Computed values

trigonal Al2Tl2Sb2O7 (space group P-3m1, #164) by DFT-r2SCAN → bulk modulus 51 GPa
chalcopyrite InLiS2 (space group I-42d, #122) by r2SCAN+rVV10 → mass density 3.44 g/cm³, energy relative to competing phases -46 meV atom⁻¹, cohesive energy 3.73 eV atom⁻¹ [experimental value: InLiS2 (orthorhombic, Pna21): density = 3.54 g/cm³]
monoclinic Tl2Cd3Sb3 (space group C2/m, #12) by r2SCAN+rVV10 → V/N 29 Å³/atom
Zr2Si0.75Co0.25 (space group I4/mcm), random alloy by DFT-r2SCAN → E_form -0.6 eV atom⁻¹
orthorhombic HfO2 (space group Pbcn, #60) by a calculation of effective masses (r2SCAN on HSE06's structure, without spin-orbit coupling) → splitting between the spin-up and spin-down valence band maxima 0.00 eV
tetragonal Pt3Mn (space group I4/mmm, #139) by DFT-r2SCAN → magnetic moment per atom 0.0 μB/atom [experimental value: Pt3Mn (Cu3Au type, Pm-3m): saturation moment per atom = 1.01 μB (0 K, ordered state)]
tetragonal Cu2LuO4 (space group I4_1/a, #88), (101)-oriented surface, O-terminated, with O and 3 Cu beneath by DFT-r2SCAN → workfunction 6.5 eV
triclinic HfSSe (space group P1, #1), Sb incorporated on the Se sublattice (site 1 of 5), 1-in-10 replacement by r2SCAN+D3(BJ) → cell parameter a 3.671 Å, cell parameter along the b axis 7.110 Å, c 14.26 Å, ⟨dNN⟩ (dopant site, 3-fold coordination) 2.908 Å, lattice volume change on a per-atom basis 0.371 %
tetragonal Cu2MoTi5 (space group I4/mmm, #139), neutral Cu-site vacancy, 32-site supercell, all Δμ = 0 relative to the elemental phases by DFT-HSE06 (remark: doubtful: it includes the strain energy of another functional's geometry) → formation enthalpy 1.4 eV
hexagonal LuBaGe4N7 (space group P6_3mc, #186) by DFT-HSE06 → computed Eg^dir 2.98 eV, computed energy gap including spin-orbit interaction 2.97 eV
cubic NpS (space group Fm-3m, #225) by DFT-HSE06 (remark: doubtful: the cells may be in different spin or electronic states, so their differences needn't come from the stated change) → magnetic moment per atom 2.0 μB/atom
orthorhombic AuNiHf (space group Pnma, #62), (210)-oriented surface, NSP calculation by DFT-r2SCAN → specific surface energy 1.6 J m-2
HfO2/Mo3Sr interface by DFT-r2SCAN (remark: a learned potential made the glass) → Φm of the separated electrode 2.699 eV, rigid work of separation 2.475 J m-2
CeZnGa (space group P63/mmc) by DFT-r2SCAN → per-atom electron population of the occupied Ce(5d) states 2.4, occupied Ce 5d band center relative to the Fermi level -2.04 eV, per-atom electron population of the occupied Ce(4f) states 1.1, occupied Ce 4f band center relative to the Fermi level -0.36 eV, per-atom electron population of the occupied Zn(3d) states 9.9, occupied Zn 3d band center relative to the Fermi level -7.40 eV
orthorhombic Al6Ir5 (space group Immm, #71) by DFT-r2SCAN → density of states within about 0.4 eV of the Fermi energy 0.241 states/eV per atom
amorphous SiN1.333, Pb incorporated on the Si site, site-averaged, EF at VBM, μ from fcc Pb and elemental Si by DFT-r2SCAN (remark: the same calculation in HSE06 failed its lab check in oxides; a learned potential made the glass) → defect formation energy (q = +1) 6.44 eV, defect formation energy (q = 0) 6.39 eV, defect formation energy (q = -1) 7.57 eV, defect formation energy (q = -2) 8.75 eV